- ZnSe0.9375Te0.0625/AlAs on Ge(110): HSE06+SOC valence-band offset (ZnSe0.9375Te0.0625 minus AlAs) -0.368 eV, computed Eg(ZnSe0.9375Te0.0625) 2.186 eV, computed Eg(AlAs) 1.967 eV
- interface of GaSb with CdS0.625Te0.375 grown on InAs(110): HSE06+SOC valence-band offset (GaSb minus CdS0.625Te0.375) 1.220 eV, computed Eg(GaSb) 0.619 eV, computed Eg(CdS0.625Te0.375) 1.286 eV
- interface of Al0.125Ga0.875N with Al0.9375Ga0.0625N grown on GaN(0001): HSE06+SOC (remark: this method failed a lab check: barrier for holes) valence-band offset (Al0.125Ga0.875N minus Al0.9375Ga0.0625N) 0.369 eV
- interface of La0.5Y0.5ScO3 with Ba0.5Pb0.5TiO3 grown on SrZr0.25Ti0.75O3(001): a dielectric-dependent hybrid+SOC valence-band offset (La0.5Y0.5ScO3 minus Ba0.5Pb0.5TiO3) -0.912 eV, computed Eg(La0.5Y0.5ScO3) 6.347 eV, computed Eg(Ba0.5Pb0.5TiO3) 2.544 eV
- interface of AlN with Al0.125Ga0.875N grown on GaN(0001): HSE06+SOC (remark: this method failed a lab check: barrier for holes) valence-band offset (AlN minus Al0.125Ga0.875N) -0.398 eV
- interface of K0.5Ag0.5NbO3 with BaTiO3 grown on AgNbO3(001): a dielectric-dependent hybrid+SOC valence-band offset (K0.5Ag0.5NbO3 minus BaTiO3) 0.0567 eV, computed Eg(K0.5Ag0.5NbO3) 2.68 eV, computed Eg(BaTiO3) 3.20 eV
- interface of ZnS0.375Se0.625 with In0.0625Al0.9375As grown on GaAs(110): HSE06+SOC valence-band offset (ZnS0.375Se0.625 minus In0.0625Al0.9375As) -0.742 eV, computed Eg(ZnS0.375Se0.625) 2.407 eV, computed Eg(In0.0625Al0.9375As) 1.897 eV
- interface of SrSnO3 with KTaO3 grown on KTaO3(001): a dielectric-dependent hybrid+SOC valence-band offset (SrSnO3 minus KTaO3) -0.433 eV, computed Eg(SrSnO3) 4.530 eV, computed Eg(KTaO3) 3.775 eV
- interface of Ge with Zn0.0625Mg0.9375S grown on Ge(110): HSE06+SOC valence-band offset (Ge minus Zn0.0625Mg0.9375S) 3.189 eV, computed Eg(Ge) 0.716 eV, computed Eg(Zn0.0625Mg0.9375S) 4.373 eV
- In0.25Ga0.75N/In0.125Al0.875N on GaN(0001): HSE06+SOC (remark: this method failed a lab check: barrier for holes) valence-band offset (In0.25Ga0.75N minus In0.125Al0.875N) 0.725 eV
- interface of Ba0.5Sr0.5ZrO3 with SrHfO3 grown on SrHfO3(001): a dielectric-dependent hybrid+SOC valence-band offset (Ba0.5Sr0.5ZrO3 minus SrHfO3) 0.082 eV, computed Eg(Ba0.5Sr0.5ZrO3) 5.548 eV, computed Eg(SrHfO3) 6.437 eV
- interface of β-Al0.5Ga1.5O3 with β-AlIn0.5Ga0.5O3 grown on β-Al0.25In0.25Ga1.5O3(010): a dielectric-dependent hybrid+SOC (remark: this method failed a lab check: barrier for holes) valence-band offset (β-Al0.5Ga1.5O3 minus β-AlIn0.5Ga0.5O3) 0.160 eV
- SrHfO3/NaTaO3 on BaTi0.75Ge0.25O3(001): a dielectric-dependent hybrid+SOC valence-band offset (SrHfO3 minus NaTaO3) -0.232 eV, computed Eg(SrHfO3) 6.293 eV, computed Eg(NaTaO3) 4.100 eV
- interface of GaN with In0.125Ga0.875N grown on GaN(0001): HSE06+SOC (remark: this method failed a lab check: barrier for holes) valence-band offset (GaN minus In0.125Ga0.875N) -0.138 eV
- Al0.1875Ga0.8125N/Al0.75Ga0.25N on Al0.1875Ga0.8125N(0001): HSE06+SOC (remark: this method failed a lab check: barrier for holes) valence-band offset (Al0.1875Ga0.8125N minus Al0.75Ga0.25N) 0.339 eV
- InAs/Cd0.75Mg0.25Se on InAs(110): HSE06+SOC valence-band offset (InAs minus Cd0.75Mg0.25Se) 1.01 eV, computed Eg(InAs) 0.300 eV, computed Eg(Cd0.75Mg0.25Se) 1.84 eV
- interface of ZnS0.625Te0.375 with In0.0625Al0.125Ga0.8125As grown on Ge(110): HSE06+SOC valence-band offset (ZnS0.625Te0.375 minus In0.0625Al0.125Ga0.8125As) -0.552 eV, computed Eg(ZnS0.625Te0.375) 1.989 eV, computed Eg(In0.0625Al0.125Ga0.8125As) 1.371 eV
- interface of β-Al0.5In0.5GaO3 with β-Al0.5In0.25Ga1.25O3 grown on β-Al0.25In0.25Ga1.5O3(010): a dielectric-dependent hybrid+SOC (remark: this method failed a lab check: barrier for holes) valence-band offset (β-Al0.5In0.5GaO3 minus β-Al0.5In0.25Ga1.25O3) 0.117 eV
- interface of K0.5Ag0.5Ta0.5Nb0.5O3 with Ba0.5Pb0.5TiO3 grown on KTaO3(001): a dielectric-dependent hybrid+SOC valence-band offset (K0.5Ag0.5Ta0.5Nb0.5O3 minus Ba0.5Pb0.5TiO3) -0.559 eV, computed Eg(K0.5Ag0.5Ta0.5Nb0.5O3) 3.101 eV, computed Eg(Ba0.5Pb0.5TiO3) 2.585 eV